Calculated properties

DFT-PBEsol gives Ti3O (P312) a unit cell volume (24 atoms) of 317.1 Å³ and a volume per atom of 13.21 Å³.
DFT-r2SCAN gives B2S3 (Cmcm) a cell volume V (20 atoms) of 458.2 Å³ and a volume per atom of 22.91 Å³.
DFT-r2SCAN predicts that wolframite-type GaNbO4 has a unit-cell volume (12 atoms) of 127.2 Å³.
DFT-r2SCAN gives Zr5Sn2C3 (R-3m) a volume of the unit cell (hexagonal axes) of 512.4 Å³ and a number of formula units Z of 3.
revTPSS predicts that Ca2AlTaO6 (Fm-3m) has a volume of the conventional unit cell (Z = 4) of 457.3 Å³.
MACE-MPA-0 (machine-learned potential) predicts that TiNbO4 (I-4m2) has a unit cell volume of 150.1 Å³ and a number of formula units Z of 2.
r²SCAN+rVV10 predicts that Sb2O2BrF (P-1) has a unit-cell volume (12 atoms) of 240.6 Å³.
DFT-r2SCAN gives AuPd2Sn (P-6m2) a conventional cell volume (4 atoms) of 72.57 Å³.
r²SCAN+rVV10 predicts that Ta2Co3Cu (R-3m) has a volume of the unit cell (hexagonal axes, 18 atoms) of 224.4 Å³.
revPBE gives Bi2RuAlO6 (P4/mmm) a volume of the conventional unit cell (10 atoms) of 121.0 Å³ and a volume per atom of 12.10 Å³.
PET-OMAD-S (machine-learned potential) predicts that Ba3Sr (Fm-3m) has a cell volume V of 899.6 Å³, a number of formula units Z of 4 and a volume per atom of 56.23 Å³.
DFT-r2SCAN predicts that Li4Tl3Pb (I4/mmm) has a unit cell volume (16 atoms) of 336.8 Å³.
r²SCAN+rVV10 gives orthorhombic SiSe2 a volume of the unit cell (12 atoms) of 335.9 Å³.
PET-OMat-S (machine-learned potential) predicts that In5GaP4Sb2 (Cm) has a conventional cell volume (24 atoms) of 684.2 Å³.
r²SCAN+rVV10 predicts that NaGaOS (Cmcm) has a unit cell volume (Z = 4) of 262.4 Å³.
DFT-r2SCAN predicts that Y4NiN3 (Cmcm) has a cell volume (Z = 4) of 508.5 Å³.
SevenNet-0 (machine-learned potential) gives CdZnSnGeO6 (R3) a unit-cell volume (hexagonal axes) of 382.1 Å³ and a number of atoms in the cell of 30.
optB88-vdW gives YSc3 (P63/mmc) a unit-cell volume of 206.6 Å³ and a number of formula units Z of 2.
DFT (LDA) predicts that GaInAsSb (P3m1) has a volume of the conventional unit cell (4 atoms) of 110.5 Å³.
r²SCAN+D4 predicts that Li2B4O7 (I41cd) has a unit cell volume (Z = 8) of 914.2 Å³.
SevenNet-0 (machine-learned potential) predicts that BiAl3O6 (R3) has a unit cell volume (hexagonal axes) of 305.1 Å³ and a number of atoms in the cell of 30.
DFT-r2SCAN predicts that ErCo2B2 (I4/mmm) has a cell volume (Z = 2) of 113.8 Å³ and a volume per atom of 11.38 Å³.
DFT-r2SCAN predicts that LaSO (Cmce) has a unit cell volume of 467.8 Å³ and a number of atoms in the cell of 24.
r²SCAN+rVV10 predicts that CdZn(CN2)2 (I-42d) has a unit cell volume of 465.0 Å³ and a number of atoms in the cell of 32.
DFT (LDA) predicts that SnBiSbSe4 (I-4m2) has a cell volume V of 384.0 Å³ and a number of atoms in the cell of 14.
PBE+D3 predicts that OsAl2 (I4/mmm) has a volume of the unit cell (Z = 2) of 82.08 Å³.
DFT-r2SCAN gives Cd2SbVAs4 (Pmm2) a volume of the conventional unit cell of 216.0 Å³ and a number of atoms in the cell of 8.
DFT-PBEsol predicts that zincblende HgTe has a unit-cell volume (8 atoms) of 276.2 Å³.
DFT-PBE predicts that Pt6TiSi2 (P-6) has a unit cell volume of 137.8 Å³, a number of formula units Z of 1 and a volume per atom of 15.31 Å³.
DFT-PBEsol gives InGa3N2As2 (P-4m2) a conventional cell volume of 138.5 Å³ and a number of formula units Z of 1.
PET-OMat-S (machine-learned potential) predicts that Sr4Ca2SnGeTe8 (C2/m) has a cell volume (32 atoms) of 1116 Å³.
HSE06+D3(BJ) gives C2F6S (P21/m) a conventional cell volume (18 atoms) of 264.2 Å³.